Calculated properties

Fr2RuBr6 [Fm-3m]
functional: r2SCAN+rVV10
field gradient Vzz (Br): 37.7 ×10²¹ V/m²
field gradient's asymmetry (Br): 0.17
quadrupole coupling size (Br): 281 MHz
highest NQR line (Br): 141 MHz

rhombohedral KS<sub>2</sub>Y [R-3m]
functional: r2SCAN+rVV10
field gradient Vzz (K): -1.84 ×10²¹ V/m²
field gradient's asymmetry (K): 0.00
quadrupole coupling size (K): 2.69 MHz
highest NQR line (K): 1.34 MHz
field gradient Vzz (Y): 1.92 ×10²¹ V/m²
field gradient's asymmetry (Y): 0.00

orthorhombic Br<sub>4</sub>HgLiNa [Imma]
functional: r2SCAN+rVV10
field gradient Vzz (Na): -0.186 ×10²¹ V/m²
quadrupole coupling size (Na): 0.468 MHz
highest NQR line (Na): 0.234 MHz
field gradient's asymmetry (Li): 0.94

monoclinic I<sub>3</sub>KNaTl [P2<sub>1</sub>/m]
functional: r2SCAN+rVV10
field gradient Vzz (K): -0.80 ×10²¹ V/m²
field gradient's asymmetry (K): 0.09
quadrupole coupling size (K): 1.17 MHz
highest NQR line (K): 0.584 MHz
field gradient Vzz (Na): 0.154 ×10²¹ V/m²
field gradient's asymmetry (Na): 0.50

orthorhombic AlSe<sub>3</sub>Y [Ama2]
functional: r2SCAN+rVV10
field gradient Vzz (Y): 2.38 ×10²¹ V/m²
field gradient's asymmetry (Y): 0.71
field gradient Vzz (Al): 1.28 ×10²¹ V/m²
field gradient's asymmetry (Al): 0.57
quadrupole coupling size (Al): 4.54 MHz
highest NQR line (Al): 1.29 MHz

Ba2Mg4Zn3Ga [P-4m2]
functional: DFT-r2SCAN
field gradient Vzz (Ba): -1.14 ×10²¹ V/m²
field gradient's asymmetry (Ba): 0.55
quadrupole coupling size (Ba): 6.49 MHz
highest NQR line (Ba): 3.40 MHz
field gradient Vzz (Ga): -6.11 ×10²¹ V/m²
field gradient's asymmetry (Ga): 0.00

hexagonal Fe<sub>6</sub>LuSn<sub>6</sub> [P6/mmm]
functional: DFT-r2SCAN
field gradient Vzz (Lu): -1.59 ×10²¹ V/m²
field gradient's asymmetry (Lu): 0.00
quadrupole coupling size (Lu): 134 MHz
highest NQR line (Lu): 28.8 MHz
field gradient Vzz (Fe): 3.32 ×10²¹ V/m²
field gradient's asymmetry (Fe): 0.79

CaYCuTeS2 [Cmcm]
functional: DFT-r2SCAN
field gradient Vzz (S): 3.54 ×10²¹ V/m²
field gradient's asymmetry (S): 0.44
quadrupole coupling size (S): 5.94 MHz
highest NQR line (S): 3.06 MHz

hexagonal AuC<sub>2</sub>GeZr<sub>4</sub> [P-6m2]
functional: DFT-r2SCAN
field gradient Vzz (Ge): -21.6 ×10²¹ V/m²
field gradient's asymmetry (Ge): 0.00
quadrupole coupling size (Ge): 102 MHz
highest NQR line (Ge): 17.0 MHz
field gradient's asymmetry (C): 0.00

tetragonal Al<sub>3</sub>La<sub>2</sub>Pt<sub>4</sub>Si [P-4m2]
functional: DFT-r2SCAN
field gradient Vzz (La): 5.64 ×10²¹ V/m²
field gradient's asymmetry (La): 0.23
quadrupole coupling size (La): 28.1 MHz
highest NQR line (La): 5.99 MHz
field gradient Vzz (Si): -1.30 ×10²¹ V/m²
field gradient's asymmetry (Si): 0.00

triclinic F<sub>6</sub>FeGeNa<sub>2</sub> [P1]
functional: r2SCAN+U
field gradient Vzz (Fe): 18.3 ×10²¹ V/m²
field gradient's asymmetry (Fe): 0.02
field gradient Vzz (Ge): 3.38 ×10²¹ V/m²
field gradient's asymmetry (Ge): 0.63
quadrupole coupling size (Ge): 16.0 MHz
highest NQR line (Ge): 2.58 MHz

YZr2 [Cmcm]
functional: DFT-r2SCAN
field gradient Vzz (Y): -4.88 ×10²¹ V/m²
field gradient's asymmetry (Y): 0.96
field gradient Vzz (Zr): 3.26 ×10²¹ V/m²
field gradient's asymmetry (Zr): 0.44
quadrupole coupling size (Zr): 13.9 MHz
highest NQR line (Zr): 4.02 MHz

rhombohedral SrTe<sub>2</sub>Tl<sub>2</sub> [R-3m]
functional: r2SCAN+rVV10
field gradient Vzz (Te): -3.36 ×10²¹ V/m²
field gradient's asymmetry (Te): 0.00

orthorhombic Rh<sub>5</sub>ScZr<sub>2</sub> [Pbam]
functional: DFT-r2SCAN
field gradient Vzz (Sc): 1.27 ×10²¹ V/m²
field gradient's asymmetry (Sc): 0.93
quadrupole coupling size (Sc): 6.76 MHz
highest NQR line (Sc): 1.31 MHz
field gradient Vzz (Zr): -1.02 ×10²¹ V/m²
field gradient's asymmetry (Zr): 0.11

Tl4I3F [Immm]
functional: r2SCAN+rVV10
field gradient Vzz (Tl): -2.75 ×10²¹ V/m²
field gradient's asymmetry (Tl): 0.91
field gradient Vzz (F): -4.10 ×10²¹ V/m²
field gradient's asymmetry (F): 0.01

monoclinic Ga<sub>2</sub>MgSr<sub>8</sub> [C2/m]
functional: DFT-r2SCAN
field gradient Vzz (Ga): 5.62 ×10²¹ V/m²
quadrupole coupling size (Ga): 23.2 MHz
highest NQR line (Ga): 11.9 MHz